Calculated properties

crystal, space group, case, theory, remark, magnetic moment [μB per atom]
K3Ca2BiO6, C2/m, -, r2SCAN, -, 0.00
iron(II) iodide, "C2/m, #12", -, r2SCAN+U+rVV10, -, 0.00
CaRuB, "P4/nmm, #129", -, r2SCAN+rVV10, -, 0.00
Fe3N2, "I4/mmm, #139", "[100] axis strained by +1.5%, remaining dimensions unchanged", PBEsol, not the ground state, 0.00
MnPtSb6, "C2/m, #12", -, r2SCAN, -, 0.00
ErNiSi3, "Cmmm, #65", -, r2SCAN, 4f moments left out, 0.00
Er5S7, C2/m, -, r2SCAN, 4f moments left out, 0.00
MnCo2CuAl4, "Cmmm, #65", -, r2SCAN, -, 0.09